Computed values

r2SCAN gives Ti3RhPt2 in P4/mmm a net moment per formula unit of 0.00 μB. r2SCAN gives BiWN3 in R3c a net moment of 0.00 μB/formula unit. r2SCAN predicts that hexagonal lanthanum iron silicide (LaFe3Si2) in P6_3/mmc, No. 194 has a total spin moment per formula unit of 6.19 μB. r2SCAN gives tetragonal terbium nickel germanide (TbNi2Ge2) in I4/mmm, No. 139 (remark: 4f moments left out) a net moment per formula unit of 0.00 μB. r2SCAN predicts that orthorhombic PPrS in Pnma, No. 62 (remark: 4f moments left out) has a total spin moment of 0.00 μB/formula unit. r2SCAN+rVV10 gives monoclinic Ge7Hf6Se7 in P2/c, No. 13 a net magnetic moment of 0.00 μB/formula unit. PBE+U gives monoclinic NiO6Sb2V in P2_1/c, No. 14 (remark: another spin order may be lower) a total magnetic moment of 3.0 μB per formula unit. r2SCAN gives orthorhombic CeHfNO2 in Pna2_1, No. 33 a net magnetic moment of 0.00 μB per formula unit. HSE06 gives tetragonal B3Be2Cu3S8 in P-4, No. 81 a net magnetic moment of 0.00 μB per formula unit. LAK gives cubic lanthanum aluminum chromium oxide (La6AlCrO2) in Fm-3m, No. 225 (remark: another spin order may be lower) a total magnetic moment per formula unit of 4.03 μB. PBEsol predicts that orthorhombic BMnO3 in Pnma, No. 62 has a total spin moment per formula unit of 0.00 μB. r2SCAN+rVV10 gives CdCrRh4Ga2 in P4/mmm a total spin moment per formula unit of 0.00 μB. r2SCAN+U predicts that monoclinic Cr2NiO8Si2 in P2_1/c, No. 14 has a magnetic moment of 0.00 μB per formula unit. PBEsol predicts that tetragonal intermetallic CoNi in P4/mmm, No. 123 has a magnetic moment of 2.21 μB/formula unit. r2SCAN gives BaUSi2O8 in Cmcm a total magnetic moment of 0.00 μB per formula unit. r2SCAN predicts that cubic CoSSb in P2_13, No. 198 has a magnetic moment per formula unit of 0.00 μB. PBE+D3 gives CuHgCl4 in P-4m2 (remark: doubtful: the run may have ended in a false, metastable or unconverged electronic or spin state) a magnetic moment of 0.00 μB/formula unit. rVV10 predicts that trigonal S5Te3V4 in P3m1, No. 156 (remark: another spin order may be lower) has a total spin moment per formula unit of 3.78 μB. LDA predicts that tetragonal rubidium manganese fluoride (Rb2MnF4) in I4/mmm, No. 139 has a net magnetic moment of 0.00 μB/formula unit. HSE06 gives orthorhombic manganese nitride (Mn2N) in Pnnm, No. 58 (remark: another spin order may be lower) a total spin moment of 5.54 μB per formula unit. r2SCAN+rVV10 gives BaTaS3 in P63/mmc a magnetic moment of 0.00 μB/formula unit. r2SCAN predicts that tetragonal intermetallic CdInGa3 in I4mm, No. 107 has a total spin moment per formula unit of 0.00 μB. r2SCAN+U predicts that Cs2NpO2Br4 in C2/m has a magnetic moment of 1.00 μB/formula unit. r2SCAN+U gives rhombohedral manganese tungsten molybdenum oxide (MnWMoO7) in R3, No. 146 a total spin moment of 0.00 μB/formula unit.